Calculated properties

Within r2SCAN+rVV10, monoclinic Rb$_2$GeOSeS (C2/m) is found to have a theoretical least direct gap of 3.00 eV. hexagonal chromium technetium carbide (CrTc$_2$C$_2$) (P6$_3$/mmc) was studied in r²SCAN, where its density equals 8.97 g/cm³, its energy above competing phases equals 49 meV/atom, its cohesive energy equals 6.25 eV/atom and its states at Fermi level equals 0.41 per eV per atom.